DFT results

HSE06+D3 gives half-Heusler MnPtSn (space group F-43m) (remark: D3 may have made this false) a unit cell volume of 235.2 Å³ and a number of atoms in the cell of 12. DFT-r2SCAN gives RaZnAm2S5 (space group I4/mcm, No. 140) a volume of the unit cell (Z = 4) of 844.9 Å³.